crystal, symmetry, theory, remark, result
N1 Ta1, P-62m, r2SCAN meta-GGA, -, cell volume V (6 atoms) 68.16 Å³
Ga7 P4 Sb3, R3m, PET-OMat-S (machine-learned potential), -, "volume of the unit cell (hexagonal axes, Z = 3) 1035 Å³; volume per atom 24.63 Å³"
Br6 Cr1 Cs2 In1, Fm-3m, PET-OMat-S (machine-learned potential), not the ground state, conventional cell volume 1464 Å³; number of atoms in the cell 40; volume per atom 36.61 Å³
Ag1 Al1, P4/mmm, LAK, -, conventional cell volume 35.10 Å³; number of formula units Z 1
Ir2RhZn, I-4m2, DFT-LDA, -, unit cell volume 107.9 Å³; number of atoms in the cell 8
InBiS2, R-3m, DFT (PBEsol), -, "cell volume V (hexagonal axes, Z = 3) 298.1 Å³"
Be2 Co1 Cu1, I4/mmm, DFT (PBEsol), -, volume of the unit cell (Z = 4) 141.6 Å³; volume per atom 8.850 Å³
LaGeP2, P1, r2SCAN+rVV10, -, conventional cell volume (Z = 4) 364.0 Å³
Br1 Cu1 O2 Sr2, R-3m, optB86b-vdW, -, "unit cell volume (hexagonal axes, 18 atoms) 398.3 Å³"
GdHg6Sn, Fm-3m, r2SCAN meta-GGA, -, volume of the unit cell (Z = 4) 796.5 Å³
Al1 N1, R3m, rSCAN, -, "unit cell volume (hexagonal axes, Z = 15) 311.0 Å³"
Ba2 O6 Pb1 Ti1, Fm-3m, optB88-vdW, -, unit-cell volume 587.4 Å³; number of formula units Z 4
C4 Hf3 Ta1, P4/mmm, WC, -, volume of the conventional unit cell 95.75 Å³; number of atoms in the cell 8
Ge4 Pb1 S2 Se3, R3m, HSE06 hybrid DFT, -, "cell volume V (hexagonal axes, 30 atoms) 704.4 Å³"
N8 Si3 Zr3, R-3m, DFT (PBEsol), -, unit cell volume (hexagonal axes) 454.3 Å³; number of formula units Z 3; volume per atom 10.82 Å³
Bi1 Cs2 O6 Ta1, Fm-3m, DFT (PBEsol), -, cell volume V 594.0 Å³; number of atoms in the cell 40
Ga1 La1 O2, C2/m, r2SCAN meta-GGA, -, unit cell volume (32 atoms) 569.6 Å³; volume per atom 17.80 Å³
Ag2InSbSe4, Cccm, SevenNet-0 (machine-learned potential), -, conventional cell volume 766.0 Å³; number of atoms in the cell 32; volume per atom 23.94 Å³
Ca1 Mg1 O6 Sn2, R3, r2SCAN+rVV10, -, cell volume V (hexagonal axes) 357.3 Å³; number of atoms in the cell 30
In2 Ni1 Pd1, P4/mmm, PET-OMAD-S (machine-learned potential), -, volume of the unit cell (4 atoms) 64.61 Å³
Na2 O5 Ti2, C2/m, HSE06 hybrid DFT, -, cell volume 245.9 Å³; number of formula units Z 2
Bi1 Zr3, Pm-3m, DFT (PBE), -, volume of the conventional unit cell (4 atoms) 92.44 Å³
Mg2 N3 V1, Cmc21, r2SCAN meta-GGA, -, cell volume (Z = 4) 287.8 Å³; volume per atom 11.99 Å³
Al1 Cr1 Cu2 O4, P-3m1, r2SCAN+U, -, unit cell volume 82.96 Å³; number of formula units Z 1
NiAlIn, F-43m, DFT-LDA, -, unit cell volume 197.6 Å³; number of atoms in the cell 12
Au1 Ba2, Pnma, r2SCAN meta-GGA, -, volume of the unit cell (12 atoms) 479.5 Å³
Ge1 N8 Si5, I-4, PW91, -, volume of the unit cell (28 atoms) 284.9 Å³
Hf1 Se4 Sn1, C2, DFT (PBEsol), -, volume of the conventional unit cell (12 atoms) 362.1 Å³
Lu4 Ni3, I-43d, r2SCAN meta-GGA, -, cell volume 556.6 Å³; number of formula units Z 4
CaMg2Se3, Immm, r2SCAN meta-GGA, -, unit cell volume (Z = 2) 269.1 Å³
NaV2O5, Pmmn, r2SCAN+U, -, conventional cell volume 194.7 Å³; number of atoms in the cell 16; volume per atom 12.17 Å³
BaO4H2, Pccn, r2SCAN meta-GGA, -, volume of the unit cell (28 atoms) 335.2 Å³